Computed values

According to G0W0 from r2SCAN, tetragonal double perovskite Sr2CdWO6 (I4/m) (start: r²SCAN, carriers: electrons) has a minimum eigenvalue of the G0W0 electron effective mass tensor of 1.90 m_0, a m_e* (G0W0, heaviest direction) of 2.40 m_0, an assured m*_DOS,e (G₀W₀) of 3.02 m_0, an electron complexity factor (G0W0) of 1.7 and an assured n-type complexity factor calculated with G0W0 of 1.6.